DFT results

DFT-PBEsol predicts that NaCaC₂ [Imm2] has an ω_log of 24.9 meV and an electron–phonon coupling constant times mean square phonon energy of 476 meV². DFT-PBEsol predicts that NaYPt₂As₂ [P6₃/mmc] has an ω_log of 8.2 meV, a defect-free London length λ_L of 62 nm, a clean-limit coherence length of 57 nm, a spread of SC gap Δ(k) over the FS of 51 % and an electron–phonon coupling constant times mean square phonon energy of 127 meV².